We ran HSE06+D3 on Cd1 N3 (space group P2_1/c) (at a pressure of 4 GPa) and found that its theoretical electronic band gap is 1.28 eV.
We ran DFT (r2SCAN) on Ga1 Hf1 Pd4 Zn2 (space group P4/mmm) and found that its theoretical electronic band gap is 0.00 eV.